With r2SCAN, we obtain for the O-Si pair (O_N–Si_Al) in AlN a minimum computed energy of the pair at 3.08 Å relative to the pair at its shortest separation (total charge +2) of -0.64 eV, a minimum computed energy of the pair at 3.64 Å relative to the pair at its shortest separation (total charge +2) of -0.67 eV and a minimum computed energy of the pair at 4.37 Å relative to the pair at its shortest separation (total charge +2) of -0.72 eV.